DFT results

## Ag2Zn(CO3)2 (space group R-3), oxygen-site nitrogen
r2SCAN+rVV10, against HSE06's band edges results
energy separation between the deepest defect level and the nearest band edge: 1.05 eV
donor CTL below the CB minimum: 2.36 eV
energy of the defect's acceptor level (E_VBM = 0): 2.13 eV
classical barrier for nonradiative carrier capture: 0.80 eV
acceptor-related emission peak energy: 1.46 eV